Computed values

compound; symmetry; case; theory; remark; result; experimental value
CsBiMn2Br8; R32; -; HSE06; -; "computed lowest direct bandgap 3.31 eV; computed E_g^SOC 2.31 eV"; -
ordered Hg₀.₅Cd₀.₅Te; Pmn2₁; Te interstitial; r2SCAN+rVV10 with HSE06 band edges; further charges may be stable; "(0/2+) charge transition level above the VBM 0.19 eV; (0/2+) charge transition level below the CBM 0.53 eV"; -
Sr2AgAu4Zn3; P-4m2; -; r2SCAN; -; "minimum gold–zinc bond distance d_min 2.52 angstrom; minimum silver–gold bond distance d_min 2.72 angstrom; minimum strontium–gold bond distance d_min 3.43 angstrom"; -
Al(111) on ZrO2(001) (tetragonal zirconia structure); -; -; r2SCAN+rVV10 with HSE06 band edges; -; Schottky barrier Φ_n 0.92 eV; Al on ZrO2: Schottky barrier for electrons = 1.6 eV (film, internal photoemission)
V3Al; Pm-3n; -; r2SCAN+rVV10; -; electronic density of states near the Fermi level (within about 0.4 eV) 1.425 states/eV per atom; -
Nb₃Al₂N; P4₁32; -; r2SCAN; -; "real dielectric function ε_1(633 nm) 0.65; imaginary part of the dielectric function at 633 nm 25"; -
C5H3CuIN3S; P21/c; -; r2SCAN+rVV10; -; "formation energy relative to the convex hull 345 meV per atom; cohesive energy 4.77 eV atom⁻¹; mass density 2.64 g/cm3; ΔE_f with SOC 0.135 eV atom⁻¹"; -
Mg₄AgAu₅; P4/mmm; -; r2SCAN; -; "mean Bader charge on magnesium atoms 1.62 e; mean Bader charge on silver atoms 0.16 e; mean Bader charge on gold atoms -1.33 e"; -
Li₂TlAsS₄; I4̄2m; -; LDA; -; average electron effective mass 0.83 m0; -
La₅Ru₃; P1̄; -; r2SCAN; -; "average Bader volume per La atom 25.7 Å3; average Bader volume per Ru atom 29.0 Å3"; -
Zr₃Ti₃N; P1; -; r2SCAN; -; atomic volume 18 Å^3/atom; -
Cs3SiF7; P4/mbm; -; r2SCAN; -; "shear elastic modulus 12 GPa; Young's modulus E 31 GPa"; -
scheelite ZrGeO₄ (001) on a hexagonal AlN (101̄0) substrate; -; -; r2SCAN+rVV10; -; "work per unit area to separate the interface into two free surfaces 1.52 J m-2; shortest interatomic distance across the interface 1.76 angstrom; interface dipole 0.127 eV"; -
LaCuO₃; Pbcm; -; r2SCAN shifted to the HSE06 gap; -; "computed E_onset − E_g 0.29 eV; direct optical absorption onset E_onset at 10 μm⁻¹ 2.90 eV; coefficient of direct absorption for 589 nm light 0.00 per μm; ideal PCE at 0.5 μm absorber thickness (direct transitions only) 8.3 %"; -
Hg2Ge2AsP3; C2; V on Ge's site; r2SCAN with HSE06 band edges; -; "unpaired-spin count for q = 0 1; unpaired-spin count for q = -1 2"; -
InGaB2N4; I-42m; -; r2SCAN; -; average electron effective mass 0.28 m0; -
HfTaW₂C₄; C2/m; -0.8% biaxial strain parallel to (001); r2SCAN; -; atomic volume 11 Å^3/atom; -
NiTeO4; P21/c; -; r2SCAN+U; -; "m_h* along b 3.5 m0; hole effective mass at 9 degrees from the crystallographic c direction 7.8 m0; hole effective mass m_h* at 9° from the (100) normal 28 m0"; -
ScHf₃; Imm2; -; r2SCAN; -; "Sc 3d contribution to N(E_F) in states per eV per Sc atom 0.50; Hf 5d contribution to N(E_F) in states per eV per Hf atom 0.57"; -
Na2TlRhO4; P2/m; -; r2SCAN shifted to the HSE06 gap; -; "computed E_onset − E_g 0.64 eV; direct optical absorption onset E_onset at 10 μm⁻¹ 3.04 eV; coefficient of direct absorption for 589 nm light 0.00 per μm; ideal PCE at 0.5 μm absorber thickness (direct transitions only) 8.1 %"; -
Er2ZrS5; Pnma; -; HSE06; 4f levels left out; computed band gap 2.1 eV; -
Ca₂La₆YNi₃N₉; C2/m; -; r2SCAN; -; E_f -1.3 eV atom⁻¹; -
Ti₃NbN₄; P3̄m1; -; isotropic Eliashberg theory in r2SCAN; -; superconducting transition temperature from isotropic Eliashberg theory 4.0 K; -
TlNp(SO₄)₂; C2/m; -; r2SCAN shifted to the HSE06 gap; -; "direct optical absorption onset E_onset at 1 μm⁻¹ 5.06 eV; computed E_onset − E_g 1.20 eV; direct optical absorption onset E_onset at 10 μm⁻¹ 6.07 eV; coefficient of direct absorption for 589 nm light 0.00 per μm; ideal PCE at 0.5 μm absorber thickness (direct transitions only) 0.0 %"; -
RbAg(HF₂)₂; I222; -; r2SCAN; -; energy separation ΔE to the next valence band 0.62 eV; -
CuNiCrS4; I222; -; TASK; -; electronic density of states near the Fermi level (within about 0.4 eV) 0.559 states/eV per atom; -
rutile GeO2; P42/mnm; -; r2SCAN+U; -; "relative weight of four-phonon processes in the scattering of heat-conducting phonons at 300 K (r2SCAN+U Boltzmann transport) 2.4 %; Δκ_lat/κ_lat on full isotopic enrichment of every element (r2SCAN+U, 300 K) 5.52 %"; -
PtCu₅Zn₆; Cmmm; -; r2SCAN; -; "L* (CIELAB colour) 88; CIELAB a* 9; b* value 25; chroma C* 27"; -
NbSi₅Mo₂Ru₄; I4/mmm; -; HSE06; -; computed band gap 0.0 eV; -
amorphous Si66Zr19La15 oxynitride with 31% N; -; -; r2SCAN+rVV10; "a learned potential made the glass; this method failed its lab check; its conductivities tend to be low"; Allen–Feldman thermal conductivity κ_AF at T = 600 K 0.961 W m⁻¹ K⁻¹; -
Cu₂CdGeSe₂S₂; C2; -; derived from AMSET without the carriers' screening of phonons (r2SCAN's bands fitted to HSE06's, with spin-orbit coupling), and from the phonons' Boltzmann equation (r2SCAN); -; maximum p-type thermoelectric figure of merit at 600 K (κ_L scaled from 300 K) 0.59; -
CsAgHfTe₃; P2₁/m; Co-for-Hf substitution; r2SCAN+rVV10 with HSE06 band edges; further charges may be stable; "(-/0) charge transition level above the VBM 0.21 eV; (-/0) charge transition level below the CBM 0.56 eV; (2-/-) charge transition level above the VBM 0.53 eV; (2-/-) charge transition level below the CBM 0.24 eV"; -